Calculated properties

O$_{5}$Ru$_{2}$ (#15) / PBEsol+DMFT at 600 K / percentage of magnetic-ion-derived states at the poorer edge of the DMFT gap E$_{g}$, reported as 0 if E$_{g}$ is zero or set by a wide band: 0.00 %
Fe$_{2}$Rh$_{3}$Sn$_{3}$Ti$_{2}$Zr (#156) / r2SCAN+DMFT at 600 K with a fixed double counting / percentage of magnetic-ion-derived states at the poorer edge of the DMFT gap E$_{g}$, reported as 0 if E$_{g}$ is zero or set by a wide band: 0.00 %
AsFeGe$_{2}$Ni$_{2}$ (#62), double counting: fixed, bands: r2scan, kelvin: 600 / r2SCAN+DMFT at 600 K with a fixed double counting / percentage of magnetic-ion-derived states at the poorer edge of the DMFT gap E$_{g}$, reported as 0 if E$_{g}$ is zero or set by a wide band: 0.00 %
orthorhombic LaTiO3 (Pnma), double counting: following, bands: pbesol, kelvin: 600 / PBEsol+DMFT at 600 K / percentage of magnetic-ion-derived states at the poorer edge of the DMFT gap E$_{g}$, reported as 0 if E$_{g}$ is zero or set by a wide band: 0.00 %